Au5GeMg (space group P4/mmm) was studied in r2SCAN, where its CIELAB lightness L* equals 87, its CIELAB a* equals -1, its color parameter b* equals 15 and its C* (CIELAB color) equals 15.
Cu2TiZr3 (space group P4/mmm) was studied in r2SCAN, where its CIELAB lightness L* equals 79, its CIELAB a* equals 2, its color parameter b* equals 6 and its C* (CIELAB color) equals 7.
Cu2Zn3Zr3 (space group P-62m) was studied in r2SCAN, where its CIELAB lightness L* equals 80, its CIELAB a* equals -2, its color parameter b* equals 2 and its C* (CIELAB color) equals 2.
Within r²SCAN+rVV10, CuAsBr (space group R-3m) is found to have a CIELAB lightness L* of 60, a CIELAB a* of 0.00, a color parameter b* of 0.00 and a C* (CIELAB color) of 0.00.
Within r2SCAN, Au3Ge4La2Rh (space group P-4m2) is found to have a CIELAB lightness L* of 77, a CIELAB a* of -2, a color parameter b* of 3 and a C* (CIELAB color) of 4.
Within r2SCAN, AsPdPt2 (space group Cmcm) is found to have a CIELAB lightness L* of 79, a CIELAB a* of 2, a color parameter b* of 3 and a C* (CIELAB color) of 3.
Within r2SCAN, Au2Ga2In (space group P21/m) is found to have a CIELAB lightness L* of 89, a CIELAB a* of -1, a color parameter b* of 0.00 and a C* (CIELAB color) of 1.
Within r2SCAN, Ir5Sc (space group Cmmm) is found to have a CIELAB lightness L* of 85, a CIELAB a* of 0.00, a color parameter b* of 3 and a C* (CIELAB color) of 3.
Within r²SCAN+rVV10, F2LiMn3S4 (space group P-3m1) is found to have a CIELAB lightness L* of 58, a CIELAB a* of 8, a color parameter b* of -3 and a C* (CIELAB color) of 9.
Within r2SCAN, Ba4Hg3In (space group I4/mmm) is found to have a CIELAB lightness L* of 83, a CIELAB a* of 1, a color parameter b* of -2 and a C* (CIELAB color) of 2.
Ga6Pd7Sc4 (space group Im-3m) was studied in r2SCAN, where its CIELAB lightness L* equals 75, its CIELAB a* equals 5, its color parameter b* equals 7 and its C* (CIELAB color) equals 9.
As7Cu9Mn3Nd2 (space group P-6) was studied in r2SCAN, where its CIELAB lightness L* equals 77, its CIELAB a* equals 0.00, its color parameter b* equals 3 and its C* (CIELAB color) equals 3.